* GdAl2 (Fd-3m): rev-vdW-DF2 a-axis length 7.877 angstrom [experiment: a = 7.902 Å (MgCu2 type, X-ray diffraction)]
* HgZn3SSe3 (Cm): DFT-HSE06 a-axis length 13.48 angstrom, unit-cell parameter b 4.049 angstrom, length of lattice vector c 7.062 angstrom, ρ_calc 5.823 g/cm^3, mean nearest-neighbour (NN) spacing 2.439 angstrom, conventional unit cell angle β 100.0 °
* AgPt7 (#166): DFT-r2SCAN a-axis length 2.778 angstrom, length of lattice vector c 55.73 angstrom, ρ_calc 19.71 g/cm^3, mean nearest-neighbour (NN) spacing 2.778 angstrom, minimum first-shell coordination distance d_min of Pt 2.778 angstrom, longest Pt bond length in the first coordination shell 2.872 angstrom
* SrAgBi (#109), at 1 GPa: DFT-r2SCAN a-axis length 4.676 angstrom, length of lattice vector c 16.91 angstrom, ρ_calc 7.264 g/cm^3, mean nearest-neighbour (NN) spacing 3.030 angstrom, minimum first-shell coordination distance d_min of Bi 2.755 angstrom, longest Bi bond length in the first coordination shell 2.771 angstrom
* LiClF4 (#82): DFT-r2SCAN a-axis length 6.088 angstrom, length of lattice vector c 4.665 angstrom, ρ_calc 2.274 g/cm^3, mean nearest-neighbour (NN) spacing 1.825 angstrom, avg. distance from Cl to its 4 NNs 1.814 angstrom
* LiAlSi2O6 (#21): DFT-PBEsol a-axis length 5.270 angstrom, unit-cell parameter b 9.112 angstrom, length of lattice vector c 5.487 angstrom, ρ_calc 2.345 g/cm^3, mean nearest-neighbour (NN) spacing 1.670 angstrom, avg. distance from Si to its 4 NNs 1.623 angstrom [experiment: LiAlSi2O6 (spodumene, C2/c): density = 3.18 g/cm³ (single crystal)]
* Y3Ga5O12 (Ia-3d): DFT-HSE06 a-axis length 12.286 angstrom [experiment: a = 12.27 Å (garnet)]
* Cs2HfBr5I (#107), +1% axial strain in the [110] direction: DFT-r2SCAN a-axis length 7.924 angstrom, length of lattice vector c 11.09 angstrom, ρ_calc 4.631 g/cm^3, mean nearest-neighbour (NN) spacing 2.935 angstrom, minimum first-shell coordination distance d_min of Hf 2.609 angstrom, longest Hf bond length in the first coordination shell 2.875 angstrom